First-principles data

Formula	Space group	System	Method	Remark	Result
InZnSiO$_{x}$ glass (In:Zn:Si = 58:25:17)	-	-	r2SCAN+rVV10	a learned potential made the glass	density 5.870 g/cm³; Young's modulus 96.619 GPa; mean coordination of the cations 4.992; mean bond length 2.046 Å; formation energy -1.987 eV/atom
InGaSiO$_{x}$ glass (In:Ga:Si = 71:16:13)	-	-	r2SCAN+rVV10	a learned potential made the glass	density 6.093 g/cm³; Young's modulus 101.072 GPa; mean coordination of the cations 5.261; mean bond length 2.064 Å; formation energy -1.997 eV/atom
HfAlMgO$_{x}$ glass (Hf:Al:Mg = 66:23:11)	-	-	r2SCAN+rVV10	a learned potential made the glass	density 7.92 g/cm³
tetragonal Li$_{10}$Ca$_{9}$La$_{6}$Mg$_{4}$Au$_{16}$Te$_{15}$	P4/mmm, no. 123	-	r²SCAN	-	density 7.21 g/cm³; energy above competing phases 54 meV/atom; cohesive energy 3.77 eV/atom; states at Fermi level 0.22 per eV per atom
monoclinic YBe[BO$_{3}$(OH)](OH)	P2$_{1}$, no. 4	-	r2SCAN+rVV10	-	density 3.86 g/cm³; energy above competing phases 108 meV/atom; cohesive energy 5.88 eV/atom
Ge–Se–S glass (15 at.% Ge, 35 at.% Se and 50 at.% S)	-	-	r2SCAN+rVV10	a learned potential made the glass	density 3.09 g/cm³
ScTi2N2	Immm	-	r²SCAN	-	density 4.54 g/cm³; energy above competing phases 49 meV/atom; cohesive energy 6.29 eV/atom; states at Fermi level 0.51 per eV per atom
CsAgIn2Te4	P3121	-	r2SCAN+rVV10	-	density 5.60 g/cm³; energy above competing phases 75 meV/atom; cohesive energy 2.96 eV/atom
cubic Ni$_{2}$AlO$_{4}$	P4$_{3}$32, no. 212	-	r²SCAN	-	density 5.22 g/cm³; energy above competing phases 56 meV/atom; cohesive energy 5.33 eV/atom
hexagonal ScPdAg	P6$_{3}$/mmc, no. 194	-	r²SCAN	-	density 8.114 g/cm³; mean distance to the nearest neighbour 2.733 Å; lattice constant a 4.703 Å; lattice constant c 5.539 Å; mean distance from the Ag site to its 12 nearest neighbours 3.002 Å
triclinic C$_{3}$H$_{7}$AsO$_{2}$	P$\bar{1}$, no. 2	-	r2SCAN+D3(BJ)	-	density 1.810 g/cm³; mean distance to the nearest neighbour 1.224 Å; lattice constant a 5.830 Å; lattice constant b 6.657 Å; lattice constant c 7.745 Å; mean distance from the As site to its 2 nearest neighbours 1.511 Å
hexagonal Lu$_{5}$Ga$_{3}$	P6$_{3}$/mcm, no. 193	spin-unpolarized	r²SCAN	-	density 9.44 g/cm³; cohesive energy 4.32 eV/atom; states at Fermi level 1.092 per eV per atom